## non-crystalline As–Sb–S (28 at.% As, 32 at.% Sb and 40 at.% S)
r2SCAN+rVV10 results
remark: a learned potential made the glass
harmonic vibrational heat capacity per unit mass at 100 K: 0.221 J/g·K
harmonic vibrational heat capacity per unit mass at 150 K: 0.272 J/g·K
harmonic vibrational heat capacity per unit mass at 200 K: 0.298 J/g·K
harmonic vibrational heat capacity per unit mass at 250 K: 0.312 J/g·K
harmonic vibrational heat capacity per unit mass at 300 K: 0.321 J/g·K
harmonic vibrational heat capacity per unit mass at 400 K: 0.330 J/g·K

## BaF7FeMn (P2_1/c)
r2SCAN+U results
second-order elastic constant C44: 28.3 GPa
second-order elastic constant C55: 28.2 GPa
second-order elastic constant C66: 12.3 GPa
second-order elastic constant C15: 9.9 GPa
second-order elastic constant C25: 5.6 GPa
second-order elastic constant C35: 1.9 GPa

## C2LaNSc2 (P-3m1)
MACE-MPA-0 (machine-learned potential) results
lowest zone-center optical phonon frequency (negative if imaginary): 63.70 cm^-1

## As2Au2BaSr (P-3m1)
r2SCAN+rVV10 results
formation energy: -1.07 eV per atom

## RuCo3Ge3Si (R3), neutral Ge-on-Ru antisite, 32-atom cell
DFT (PBEsol) results
mean density of states in a window of roughly ±0.4 eV centred on E_F: 0.484 states/eV per atom
M_tot per cell: 0.000 Bohr magnetons
maximum spin magnetic moment on a single atom: 0.000 Bohr magnetons

## ordered ZnSe0.25S0.75 (R3m)
r2SCAN meta-GGA results
Raman shift of the strongest line: 265 cm^-1
percentage share of the strongest Raman line in the spectrum's area: 29
scattering efficiency of the strongest Raman line: 18 ×10⁻⁹ per cm per sr
combined scattering efficiency of all Raman-active modes: 61 ×10⁻⁹ per cm per sr
Tr(ε_∞)/3: 5.67

## SmZn12 (I4/mmm)
r2SCAN meta-GGA results
plasma frequency ω_p: 5.76 eV
square root of the mean-square Fermi velocity: 10.6 ×10⁵ m/s
interconnect figure of merit ρλ: 16.3 ×10⁻¹⁶ Ω m²
smallest principal plasma frequency: 5.05 eV
max. plasma freq.: 6.97 eV
resistivity–mean free path product along the best axis: 11.4 ×10⁻¹⁶ Ω m²

## non-crystalline Ta0.57Zr0.43Ox
r2SCAN+rVV10 results
remark: a learned potential made the glass
harmonic vibrational heat capacity per unit mass at 100 K: 0.142 J/g·K
harmonic vibrational heat capacity per unit mass at 150 K: 0.213 J/g·K
harmonic vibrational heat capacity per unit mass at 200 K: 0.268 J/g·K
harmonic vibrational heat capacity per unit mass at 250 K: 0.310 J/g·K
harmonic vibrational heat capacity per unit mass at 300 K: 0.341 J/g·K
harmonic vibrational heat capacity per unit mass at 400 K: 0.381 J/g·K

## Ca2N2S (C2/c)
SevenNet-l3i5 (machine-learned potential) results
lowest zone-center optical phonon frequency (negative if imaginary): 110.0 cm^-1

## ordered Ga0.5Al0.5N (R-3m), under 9 GPa
DFT (PBEsol) results
lowest zone-center optical phonon frequency (negative if imaginary): 145.1 cm^-1
direction-averaged lattice contribution to the thermal conductivity at 300 K: 17.51 W m-1 K-1
κ_L (⊥ c, 300 K): 20.10 W m-1 K-1
κ_L,c(300 K): 12.33 W m-1 K-1
average κ_L at 300 K (isotopically pure): 17.66 W m-1 K-1

## rhombohedral Sb, +2.25% shear deformation between [1-100] and [0001]
HSE06 hybrid DFT results
lowest zone-center optical phonon frequency (negative if imaginary): 126.9 cm^-1

## F8In2NpSr (Pmmm), neptunium-237 Mössbauer spectra
r2SCAN meta-GGA results
isomeric shift of Np referred to NpAl2: -4 mm/s

## AlMg2O6V (R3)
r2SCAN meta-GGA results
second-order elastic constant C11: 340 GPa
second-order elastic constant C12: 127 GPa
second-order elastic constant C13: 77.4 GPa
second-order elastic constant C33: 285 GPa
second-order elastic constant C44: 68.9 GPa
second-order elastic constant C14: 36.0 GPa

## Sc2RuSn (P4/mmm), 99Ru Mössbauer spectrum
r2SCAN meta-GGA results
Ru isomer shift relative to Ru metal: 0.01 mm/s
quadrupole coupling eQV_zz at the Ru site: 0.87 mm/s
zz component of the Ru electric-field-gradient tensor in its principal axis system: 11.3 ×10²¹ V/m²
EFG asymmetry parameter η at the Ru site: 0.00

## Ag2BaNi3 (P6/mmm)
r2SCAN meta-GGA results
cell volume per atom: 17.8 A^3/atom

## Al3Ti (I4/mmm), Bi at infinite dilution
r2SCAN meta-GGA results
remark: it replaces Al; with a chemical potential of -0.34 eV for the replaced atom
enthalpy of solution from the pure element: 1.19 eV

## La3Pt5Zn6 (Pmmn)
r2SCAN meta-GGA results
average QTAIM charge of La: 1.60 e
average QTAIM charge of Pt: -1.26 e
average QTAIM charge of Zn: 0.25 e

## AgLaSn (P6_3mc)
r2SCAN meta-GGA results
density of states at the Fermi energy including spin-orbit interaction: 0.08 per eV per atom

## Co2RhTi (P4/mmm)
WC results
mean density of states in a window of roughly ±0.2 eV centred on E_F: 1.261 states/eV per atom
Fermi velocity averaged over the Fermi surface: 2.691 10⁵ m/s

## C15H17FN2O2 (P-1)
r2SCAN+rVV10 shifted to the HSE06 gap results
direct absorption onset at α = 1 μm⁻¹: 4.09 eV
computed absorption threshold measured from the band-gap energy: 0.04 eV
direct absorption onset at α = 10 μm⁻¹: 4.11 eV
α_dir(589 nm): 0.00 per μm
maximum theoretical PV efficiency for a 0.5-micrometer-thick absorber (direct absorption only): 0.0 %

## ordered Sr0.75Ca0.25O (P-43m)
HSE06 hybrid DFT results
computed E_g: 3.86 eV

## Mg3WCu12 (P4/mmm)
DFT (PBEsol) results
mean density of states in a window of roughly ±0.4 eV centred on E_F: 0.525 states/eV per atom

## Pm-3m Ti3AlN(110) on Pm-3n Mo3Si(110)
r2SCAN+rVV10 results
work of separation (WoS): 5.65 J m⁻²
shortest distance across the interface: 2.53 angstrom
work function difference (film minus the substrate): -0.38 eV

## Mo5V4Zr (P4/mmm)
r2SCAN meta-GGA results
zz component of the Zr electric-field-gradient tensor in its principal axis system: -3.75 ×10²¹ V/m²
EFG asymmetry parameter η at the Zr site: 0.00
magnitude of the Zr quadrupole coupling constant: 16.0 MHz
highest nuclear quadrupole resonance frequency of zirconium: 4.79 MHz